{"formula": "PbLa2S3F2", "sg": "P4/nmm", "xc": "DFT-r2SCAN", "net magnetisation [μB per formula unit]": 0.00}
{"formula": "MnO₄Pd", "sg": "P-1", "xc": "TASK", "net moment per formula unit [μB]": 0.00}
{"formula": "CoF₆Tl", "sg": "I4/m", "xc": "r2SCAN+U", "magnetic moment [μB per formula unit]": 0.00}
{"formula": "InNb₆Te₈", "sg": "P-3", "xc": "DFT-r2SCAN", "total magnetic moment per formula unit [μB]": 0.00}
{"formula": "Cl₁₈Cs₂MnNb₆", "sg": "R-3", "xc": "r2SCAN+U", "total spin moment per formula unit [μB]": 5.00}
{"formula": "Ag₂Cu₃FeSn₆", "sg": "P3m1", "xc": "DFT (LDA)", "remark": "another spin order may be lower", "net moment per formula unit [μB]": 1.84}
{"formula": "Cd₄FeOSe₄", "sg": "I-4", "xc": "v2-sregTM", "remark": "another spin order may be lower", "magnetic moment [μB/formula unit]": 4.01}
{"formula": "AlFe₆Ga₂", "sg": "C2/m", "xc": "DFT-r2SCAN", "net moment per formula unit [μB]": 15.15}
{"formula": "TaSCl3", "sg": "P-421m", "xc": "r2SCAN+rVV10", "net magnetisation [μB per formula unit]": 0.00}
{"formula": "Cu₂Ga₂SSe₃", "sg": "C2", "xc": "DFT-HSE06", "magnetic moment [μB/formula unit]": 0.00}
{"formula": "Na2Ni5O10", "sg": "P-1", "xc": "r2SCAN+U", "net magnetic moment [μB/formula unit]": 0.00}
{"formula": "Ge₃Pt₄V", "sg": "I4/mmm", "xc": "DFT (LDA)", "remark": "another spin order may be lower", "net magnetisation [μB per formula unit]": 0.93}
{"formula": "PbHfO₃ (lead hafnium oxide)", "sg": "R3m", "xc": "DFT-r2SCAN", "total magnetic moment [μB per formula unit]": 0.00}
{"formula": "Li₈NbSe₆", "sg": "R-3", "xc": "DFT-r2SCAN", "magnetic moment per formula unit [μB]": 1.00}
{"formula": "Ir₃MnPd", "sg": "Imm2", "xc": "DFT-PBEsol", "remark": "not the ground state", "net magnetic moment [μB per formula unit]": 1.69}
{"formula": "CsI₃ (caesium triiodide)", "sg": "Pnma", "xc": "r2SCAN+rVV10", "magnetic moment [μB per formula unit]": 0.00}
{"formula": "Cr₂IO₈Pa", "sg": "Cmmm", "xc": "DFT-r2SCAN", "net moment per formula unit [μB]": 0.00}
{"formula": "PdCo2NiGe2", "sg": "P3m1", "xc": "DFT-HSE06", "remark": "another spin order may be lower", "magnetic moment [μB per formula unit]": 3.07}
{"formula": "TbAuGa", "sg": "P63/mmc", "xc": "DFT-r2SCAN", "remark": "4f moments left out", "total magnetic moment [μB per formula unit]": 0.00}
{"formula": "NbSe₈V₃", "sg": "Imm2", "xc": "HSE12s", "remark": "another spin order may be lower", "net magnetic moment [μB/formula unit]": 4.00}
{"formula": "Co₅O₈Zn", "sg": "F-43m", "xc": "PBE+U", "remark": "another spin order may be lower", "magnetic moment [μB per formula unit]": 17.30}
{"formula": "C₃Hf₂Ti₂", "sg": "R-3m", "xc": "DFT-PBEsol", "magnetic moment [μB per formula unit]": 0.00}
{"formula": "MnGeN₂ (manganese germanium nitride)", "sg": "Pmc2₁", "xc": "DFT-r2SCAN", "net magnetisation per formula unit [μB]": 0.00}
{"formula": "AgCuNi₄", "sg": "P-1", "xc": "DFT-r2SCAN", "remark": "another spin order may be lower", "total magnetic moment per formula unit [μB]": 2.36}